Calculations on Zr$_2$TiNi$_4$As$_4$ in Pm, #6 with r2SCAN yield a Drude plasma frequency of 1.13 eV, a r.m.s. Fermi speed of 1.88 ×10⁵ m/s, a ρλ of 82.1 ×10⁻¹⁶ Ω m², a smallest principal plasma frequency of 0.93 eV, a maximum plasma energy ħω_p of 1.24 eV and a ρλ product along the best axis of 68.6 ×10⁻¹⁶ Ω m².

With PBEsol, we obtain for K$_2$PbHfSe$_4$ in P2/m, #10 a bulk modulus B$_0$ of 38 GPa.

Calculations on ZrZn7 in P4/mmm with r2SCAN yield an unscreened intraband plasma energy of 5.64 eV, a lowest principal unscreened plasma frequency of 4.74 eV, a lowest plasmon energy of 13.93 eV, a Q$_{LSP}$ (−ε′/ε″) at 633 nm of 0.07, a solar-weighted absorptance of an optically thick sample of 37 % and a fraction of daylight transmitted by a 10-nm-thick film of 13 %.

With r2SCAN+D3(BJ), we obtain for ZrSn2S2Se4 in Cm (at 2 GPa) a theoretical E$_g$^dir of 0.911 eV.

With r2SCAN, we obtain for InSnF$_5$ in Immm, #71 (biaxially strained by +1.5% in the (001) plane, cell otherwise fixed) a lowest q = 0 optical phonon frequency ν$_{opt}$ (minus sign if imaginary) of 15.39 cm-1, an average ε$_∞$ of 2.525 and a long-wavelength index of refraction (isotropic average) of 1.589.

With r2SCAN, we obtain for triiron boride in Cmcm, #63 a CIE L* of 79, an a* (CIELAB colour) of 0.00, a b* value of 3 and a CIE 1976 a,b chroma of 3.

Calculations on NbAs(101) (I4$_1$md)/SrGa$_4$(101) (I4/mmm) with r2SCAN+rVV10 yield a work of separation of 2.10 J/m², a shortest nearest-neighbour distance across the interface of 2.41 Å and a contact potential difference of 0.37 eV.

Calculations on V2Mo3O12 in P21/c with r2SCAN+rVV10 yield a largest site-resolved magnetic moment of 1.38 μB, a saturation magnetisation μ_0M_s of 0.00 T and an energy of the lowest non-ferromagnetic order relative to the ferromagnetic state of -2 meV per magnetic atom.

With r2SCAN, we obtain for Sc$_2$MnIr$_3$ in P6$_3$/mmc, #194 a N_3d(E$_F$) of Sc in states/(eV·Sc atom) of 0.54, a N_3d(E$_F$) of Mn in states/(eV·Mn atom) of 0.52 and a N_5d(E$_F$) of Ir in states/(eV·Ir atom) of 0.55.

With r2SCAN + spin-orbit coupling, we obtain for holes in Na2TeO4 in Pbcn (remark: The holes are so heavy that they may hop rather than move in bands, which the calculation assumes) a 900 K Seebeck coefficient when doped to 1e+18 carriers per cubic centimeter of 827 μV K⁻¹, a 900 K Seebeck coefficient when doped to 1e+19 carriers per cubic centimeter of 628 μV K⁻¹, a 900 K Seebeck coefficient when doped to 1e+20 carriers per cubic centimeter of 430 μV K⁻¹ and a 900 K Seebeck coefficient when doped to 1e+21 carriers per cubic centimeter of 231 μV K⁻¹.

Measurements on Ag2In2GeS6 (Cc) find an optical gap of 1.96 eV (single crystal, 300 K, at fixed absorption level 300 cm-1, optical transmission) and a band gap of 1.96 eV (monoclinic). Calculations on Ag$_2$In$_2$GeS$_6$ in Cc, #9 with HSE06 yield a theoretical minimum direct band gap of 2.07 eV and a theoretical band gap in the presence of spin-orbit coupling of 2.06 eV.

Calculations on Zr$_3$ScAu$_4$ in I4mm, #107 with PBEsol yield a lowest q = 0 optical phonon frequency ν$_{opt}$ (minus sign if imaginary) of 63.01 cm-1.

With r2SCAN, we obtain for Gd$_2$NiCuIn in Amm2, #38 an E$_f$ of -0.44 eV per atom.

Calculations on SrRh$_6$GeSb$_3$ in P-6m2, #187 with r2SCAN yield an unscreened intraband plasma energy of 3.17 eV, a lowest principal unscreened plasma frequency of 3.06 eV, a lowest plasmon energy of 17.71 eV, a solar-weighted absorptance of an optically thick sample of 47 %, a fraction of daylight transmitted by a 10-nm-thick film of 22 % and a hyperbolic spectral bandwidth Δ(ħω) of 0.00 eV.

With HSE06, we obtain for K3Sb2(NO3)2F7 in C2/m a theoretical bandgap of 4.96 eV.

Calculations on Rb$_2$CuBr$_3$Cl in Amm2, #38 with MACE-MPA-0 (machine-learned potential) (remark: not the ground state) yield a bulk modulus B$_0$ of 9 GPa.

Calculations on BaIr$_2$Zn in R3m, #160 with r2SCAN yield an electronic density of states at the Fermi level N(E$_F$) of 0.56 per eV per atom.

Calculations on BaCu$_2$P$_2$ in I4/mmm, #139 with PBEsol yield an intrinsic resistivity at 300 K of 26.8 μΩ·cm.

With r2SCAN, we obtain for SrMgZn$_2$In in Imm2, #44 a reflectivity for light of wavelength 450 nm of 56 %, a reflectivity for light of wavelength 550 nm of 61 %, a reflectivity for light of wavelength 633 nm of 57 % and a reflectivity for light of wavelength 650 nm of 57 %.

With LDA, we obtain for K$_{7}$RbH$_{2}$Cl$_{2}$Br$_{4}$ in Cm (remark: doubtful: it includes the strain energy of another functional's geometry) an E$_f$ of -1.70 eV per atom.

Calculations on TiTaMoO$_6$ in P-31c, #163 with r2SCAN+U shifted to the HSE06 gap yield a theoretical onset–gap separation (E$_{onset}$ − E$_{gap}$) of 0.04 eV, a photon energy hν at the 10 per micron onset of direct absorption of 2.72 eV, an α at 589 nm (direct transitions only) of 0.00 per μm and a photovoltaic efficiency limit of a 0.5 μm film from direct optical transitions of 12.8 %.

Calculations on ScGe$_2$TaO$_8$ in I-4m2, #119 with r2SCAN (remark: signs depend on the cell's orientation) yield an electronic term of the EO tensor element r$_{51}$ of -0.33 pm/V and an electronic term of the EO tensor element r$_{13}$ of -0.37 pm/V.

With PBEsol, we obtain for aluminum niobate in Cmmm, #65 a volume per atom of 10.3 A^3/atom.

Calculations on C19H16N4O in Cc with r2SCAN+rVV10 yield a nearest-neighbour bond length d(H–N) of 1.01 Å, a nearest-neighbour bond length d(C–H) of 1.08 Å, a nearest-neighbour bond length d(C–O) of 1.25 Å, a nearest-neighbour bond length d(C–N) of 1.30 Å and a d$_{NN}$(C–C) of 1.37 Å.